Simulation summary

| crystal | space group | method | hull distance [meV per atom] | D_calc [g/cc] |
|---|---|---|---|---|
| ThPuO4 | R-3m | r²SCAN+U | 12 | 10.73 |